Simulation summary

Ca5 Cl1 I1 Ir2 (space group Aea2, #41); r2SCAN; area fraction of {001} facets in the Wulff shape 65 %
Al2 O1 Sc4 (space group I4/mmm, #139); r2SCAN; area fraction of {001} facets in the Wulff shape 34.9 %